First-principles data

Crystal & Symmetry & Case & Functional & Remark & Result \\
\hline
Cs$_{2}$PdH$_{4}$ & P4$_{2}$/mnm & uniaxial [001] strain of +3.6% & PBEsol & - & lowest ω$_{opt}$(Γ) (< 0 if imaginary) 30.32 1/cm; average high-frequency dielectric constant 3.016; n$_{avg}$ (long-wavelength limit, mean over directions) 1.737; n$_{e}$ − n$_{o}$ 0.026 \\
CaCo2As2 & I4/mmm & - & r²SCAN & - & calculated density 6.32 g cm⁻³; atomization energy per atom 4.04 eV atom⁻¹; N(E$_{F}$) 0.43 per eV per atom \\
NiNF & P-3m1 & - & r²SCAN+rVV10 & - & conduction-band effective mass 0.89 m_0 \\
NdAuGe & P6$_{3}$mc & - & r²SCAN + SOC & The undoped crystal's own electrons and holes change the coefficient by 10 μV/K or more up to 10²⁰ per cm³ at 300 K, up to 10²¹ at 600 K and up to 10²¹ at 900 K, and the second set's often at heavier doping and lower temperature too. Those values, of which some even have their sign reversed, hang on the overlap, and on giving electrons and holes the same relaxation time. r2SCAN can close a real gap & thermoelectric power of the undoped crystal at 300 K -9 μV K⁻¹; thermoelectric power of the undoped crystal at 600 K -13 μV K⁻¹; thermoelectric power of the undoped crystal at 900 K -14 μV K⁻¹ \\